Compound & Space group & Functional & Result \\
\hline
MgZnSi2P4 & I-4 & DFT (r2SCAN) & Fröhlich coupling constant α for electrons 0.220; conduction-band polaron binding energy 12 meV; electron polaron effective mass 0.36 m_e; Frohlich coupling strength for holes 0.247; polaron binding energy for holes 13 meV; m* (hole polaron) 0.41 m_e \\
Ba3 Ge1 Mg1 N4 & No. 52 & DFT (r2SCAN) & Fröhlich coupling constant α for electrons 1.50; conduction-band polaron binding energy 65 meV; electron polaron effective mass 0.58 m_e; average LO phonon energy 43 meV \\
Cd2Zn2Te3Se & C2 & r2SCAN+rVV10 and r2SCAN & Fröhlich coupling constant α for electrons 0.297; conduction-band polaron binding energy 7.0 meV; electron polaron effective mass 0.11 m_e; Frohlich coupling strength for holes 0.592; polaron binding energy for holes 14 meV; average LO phonon energy 24 meV \\
Bi1 F8 Sb1 & No. 11 & r2SCAN+rVV10 and r2SCAN & Fröhlich coupling constant α for electrons 5.31; conduction-band polaron binding energy 225 meV; Frohlich coupling strength for holes 12.9; average LO phonon energy 39 meV \\
pirquitasite (Ag$_2$ZnSnS$_4$) & No. 82 & DFT (r2SCAN) & Fröhlich coupling constant α for electrons 0.356; conduction-band polaron binding energy 12 meV; electron polaron effective mass 0.17 m_e; Frohlich coupling strength for holes 0.690; polaron binding energy for holes 24 meV; average LO phonon energy 34 meV \\
Bi1 F5 K2 & No. 62 & DFT (r2SCAN) & Fröhlich coupling constant α for electrons 6.10; Frohlich coupling strength for holes 14.4; average LO phonon energy 43 meV \\
O5 Te1 Zn2 & No. 15 & DFT (r2SCAN) & Fröhlich coupling constant α for electrons 1.45; conduction-band polaron binding energy 85 meV; electron polaron effective mass 0.36 m_e; average LO phonon energy 58 meV \\
In1 Mg2 N4 Sb1 & No. 31 & DFT (r2SCAN) & Fröhlich coupling constant α for electrons 0.433; conduction-band polaron binding energy 34 meV; electron polaron effective mass 0.19 m_e; Frohlich coupling strength for holes 1.41; polaron binding energy for holes 113 meV; m* (hole polaron) 2.3 m_e \\